Calculated properties

formula & symmetry & theory & result \\
\hline
MgHg2CdTe4 & I-42m & r²SCAN+rVV10 & unit cell volume 549.4 Å³; number of formula units Z 2; volume per atom 34.34 Å³ \\
NbTi & R-3m, No. 166 & PBE & unit-cell volume (hexagonal axes) 107.9 Å³; number of atoms in the cell 6 \\
CSi$_{5}$ & Imm2, No. 44 & r2SCAN & unit cell volume (Z = 2) 196.1 Å³; volume per atom 16.34 Å³ \\
Ge2SnSiO8 & Pmmm & PBEsol & unit cell volume 117.1 Å³; number of formula units Z 1 \\